DFT results

With r2SCAN, we obtain for Cu$_3$B$_7$O$_{13}$Br [F-43c] (remark: without LO-TO splitting) a highest-frequency Γ mode without LO–TO splitting of 1249 cm-1. With PBEsol, we obtain for K$_4$Zn$_4$As$_2$BiSb [I4mm] (remark: without LO-TO splitting) a highest-frequency Γ mode without LO–TO splitting of 192 cm-1. Calculations on SnPt$_2$LaSi [P4/nmm] with r2SCAN (remark: has imaginary modes; without LO-TO splitting) yield a highest-frequency Γ mode without LO–TO splitting of 366 cm-1. With PBEsol, we obtain for Pb3S2Se [Cmcm] (remark: without LO-TO splitting) a highest-frequency Γ mode without LO–TO splitting of 194 cm-1. With PBEsol, we obtain for HgCd$_2$Be$_2$S$_5$ [R3m] (remark: without LO-TO splitting) a highest-frequency Γ mode without LO–TO splitting of 622 cm-1. Calculations on TiHf$_3$C$_2$N$_2$ [P4mm] with PBEsol (remark: without LO-TO splitting) yield a highest-frequency Γ mode without LO–TO splitting of 633 cm-1. With r2SCAN+D3(BJ), we obtain for Ga$_2$InTeSe$_2$ [P3m1] (remark: without LO-TO splitting) a highest-frequency Γ mode without LO–TO splitting of 293 cm-1.